Formula & Space group & System & Theory & Remark & Result \\
\hline
PKU-5 (Al4B6O15) & - & interstitial H & DD-RSH-CAM & - & transition level ε(+1/−1) measured from the VBM 5.87 eV; transition level ε(+1/−1) measured down from the CBM 4.56 eV \\
C2H8NO5P & P2_1/c & - & r²SCAN+rVV10 shifted to the HSE06 gap & - & static refractive index n(0) 1.55; ε∞ 2.41; index of refraction at 589 nm 1.57; birefringence in the long-wavelength limit 0.098; Δn(589 nm) 0.102; Abbe number Vd 68 \\
yttrium zinc nitride (Y4ZnN3) & P6_3/mmc & - & DFT-r2SCAN & - & modulus of rigidity (G) 65.9 GPa; E-modulus 165 GPa; Poisson coefficient 0.25; mass density 5.60 g cm⁻³; B 109 GPa; AU 0.27 \\
sodium copper iron oxide (Na2CuFeO4) & P2/m & - & r²SCAN+U & - & electric field gradient (EFG) Vzz at copper nuclei -1.11 ×10²¹ V/m²; copper electric field gradient (EFG) asymmetry parameter 0.33; magnitude of CQ(Cu) 5.92 MHz; position of the highest-frequency peak in the copper NQR spectrum 3.01 MHz; electric field gradient (EFG) Vzz at iron nuclei 2.38 ×10²¹ V/m²; iron electric field gradient (EFG) asymmetry parameter 0.02 \\
Pt-Cu-Al compound Pt2CuAl4 & R-3m & wavelength: 800, thickness: 10 & DFT-PBEsol & - & smallest principal plasma frequency ħω_p 6.67 eV; ratio of the second-largest to the largest principal plasma energy 1; R(800 nm) 88 %; quasi-static Q_LSPR (−ε1/ε2) at 800 nm 3.38; L* value 69; colour coordinate a* 18 \\
SrLa2YS4 & P2/m & - & DFT-r2SCAN & - & ρλ figure of merit along the worst transport axis 19.3 ×10⁻¹⁶ Ω m² \\
α-KGdW & - & at a temperature of 300 K & DFT-r2SCAN & - & ω at 50% κph accumulation (100 nm grains) 60 cm⁻¹; ω at 90% κph accumulation (100 nm grains) 358 cm⁻¹ \\
Hf2FeNi9 & P4/mmm & - & DFT-r2SCAN & - & Hf 5d partial density of states at the Fermi level per eV per Hf atom 0.093; Fe 3d partial density of states at the Fermi level per eV per Fe atom 0.11; Ni 3d partial density of states at the Fermi level per eV per Ni atom 0.34 \\
lithium manganese arsenide (LiMnAs) & P4/nmm & (100) plane strained biaxially by -1% & DFT-PBEsol & - & computed energy gap 0.00 eV \\
film of cubic ScAl3(110) on tetragonal AlGaAs2(100) [zincblende (110)] & - & - & r²SCAN+rVV10 & - & shortest nearest-neighbor distance across the interface 2.61 Å; interface dipole barrier -1.26 eV \\
film of tetragonal FeNi(100) on cubic MgS(100), coincidence cell 2 & - & - & r²SCAN+rVV10 & - & shortest nearest-neighbor distance across the interface 2.20 Å; interface dipole barrier 0.970 eV \\
Rb2Ni(H2P2O7)2·2H2O & P-1 & at a temperature of 300 K & r²SCAN+U & - & κL,b 1.0 W/mK \\
A15 V3Pt & Pm-3n & ε_[110] = -1.5%, uniaxial & DFT-HSE06 & - & DOS near EF (about ±0.2 eV) 0.926 states/eV per atom; E(ε) − E(0) 2.728 meV atom⁻¹; uniaxial stress (tension positive) -4.465 GPa \\
zirconium manganese cobalt germanide (ZrMnCoGe) & F-43m & (001) plane strained biaxially by +1.5% & SevenNet-0 (machine-learned potential) & - & E(ε) − E(0) 0.029 meV atom⁻¹; mean in-plane normal stress in the tension-positive convention 0.153 GPa \\
Ag2FeCuSb2O8 & P-4 & - & AM05 & - & DOS near EF (about ±0.4 eV) 0.302 states/eV per atom; spin polarization near EF -42.94 %; max. atomic spin moment ms 3.618 μ_B \\
spinel magnesium indium selenide & - & - & r²SCAN+rVV10 & - & E_above_hull 10 meV atom⁻¹; cohesive energy 3.47 eV per atom; mass density 5.26 g cm⁻³ \\
yttrium lithium sulfide (YLiS2) & P2/m & - & DFT-r2SCAN & - & directionally averaged hole effective mass (harmonic mean) 0.670 m_e \\
film of orthorhombic Pd3S(001) on cubic VN(100) & - & - & r²SCAN+rVV10 & - & work of separation per unit area 1.59 J/m2; shortest nearest-neighbor distance across the interface 2.01 Å \\
strontium nickel boride (SrNi12B6) & R-3m & - & DFT-r2SCAN & - & largest phonon frequency in the Brillouin zone 628 cm⁻¹; phonon band center 304 cm⁻¹; θD (from mean phonon frequency) 584 K; largest frequency gap in the phonon band structure 123 cm⁻¹; energy of zero-point lattice vibrations 56.6 meV atom⁻¹; cV(298 K) 0.453 kJ/(kg K) \\
zirconium nickel antimonide (Zr3Ni3Sb4) & I-43d & - & DFT-r2SCAN & - & stiffness coefficient c11 230 GPa; stiffness coefficient c12 78.2 GPa; stiffness coefficient c44 65.0 GPa \\
manganese ruthenium silicide (MnRuSi) & Pnma & - & r²SCAN with spin–orbit coupling & - & magnetocrystalline anisotropy coefficient 0.56 MJ/m³ \\
cesium samarium copper selenide (CsSm2CuSe4) & Cmcm & - & r²SCAN+rVV10 & - & Cs 5p PDOS per atom integrated over occupied states 6.0; normalized first moment of the occupied Cs 5p projected density of states about the VBM -8.23 eV; Sm 5d PDOS per atom integrated over occupied states 1.9; Cu 3d PDOS per atom integrated over occupied states 9.8; normalized first moment of the occupied Cu 3d projected density of states about the VBM -1.75 eV; Se 4p PDOS per atom integrated over occupied states 4.8 \\
Sc-Rh-Sn compound ScRh4Sn6 & I-42m & - & DFT-r2SCAN & - & ρλ figure of merit along the worst transport axis 24.2 ×10⁻¹⁶ Ω m² \\
PdSb2 (palladium diantimonide) & Pa-3 & - & PBEsol with spin–orbit coupling & - & superconducting transition temperature for μ* = 0.10 0.00 K; superconducting transition temperature for μ* = 0.16 0.00 K \\
Cs2ReI2Br4 & I4/mmm & - & r²SCAN+rVV10 & - & E_above_hull 8 meV atom⁻¹; cohesive energy 3.19 eV per atom; mass density 5.24 g cm⁻³; heat of formation with spin-orbit effects included -1.130 eV per atom \\
calcium lanthanum tantalum nitride (CaLa2Ta2N6) & I4/mmm & n-type carriers & r²SCAN with spin–orbit coupling & The undoped crystal's own electrons and holes change the coefficient by 10 μV/K or more up to 10¹⁹ per cm³ at 600 K and up to 10¹⁹ at 900 K, and the second set's often at heavier doping and lower temperature too. Those values hang on the gap, and on giving electrons and holes the same relaxation time. r2SCAN usually makes a gap too narrow. HSE06 gives these bands a gap of 0.78 eV & max. power factor/τ (T = 300 K) 6.4 ×10¹⁰ W/(m K² s); max. power factor/τ (T = 600 K) 20 ×10¹⁰ W/(m K² s); max. power factor/τ (T = 900 K) 35 ×10¹⁰ W/(m K² s) \\
C2H12F6N2O6P2U2 & P-1 & - & r²SCAN+rVV10 shifted to the HSE06 gap & - & n (λ = 589 nm, E at 43° to c) 1.60; refractive index at 589 nm in a direction 37° from the b axis 1.63; n (λ = 589 nm, E at 48° to c) 1.66 \\
PdSO4 (palladous sulfate) & Cc & - & r²SCAN+rVV10 & - & formation energy -1.07 eV per atom \\
antipolar orthorhombic hafnium(IV) oxide & - & Ni substituting for Hf & r²SCAN with HSE06 band edges & further charges may be stable & transition level ε(+4/+3) measured down from the CBM 5.50 eV; transition level ε(+3/+2) measured from the VBM 0.72 eV; transition level ε(+3/+2) measured down from the CBM 5.25 eV; transition level ε(+2/0) measured from the VBM 1.06 eV; transition level ε(+2/0) measured down from the CBM 4.91 eV \\
film of trigonal CaMg2Bi2(0001) on hexagonal MoSe2(0001) & - & - & r²SCAN+rVV10 & - & work of separation per unit area 0.395 J/m2; shortest nearest-neighbor distance across the interface 2.88 Å; interface dipole barrier -0.192 eV \\
Y-Pt-Al compound YPtAl3 & I4mm & - & DFT-r2SCAN & - & density of states at the Fermi level 0.40 per eV per atom \\
glassy Zr0.5Hf0.3La0.2OxNy (N/(N+O) = 0.15) & - & - & r²SCAN+rVV10 & a learned potential made the glass; this method failed its lab check; its conductivities tend to be low & vibrational thermal conductivity at 600 K in the Allen–Feldman model 0.958 W/mK \\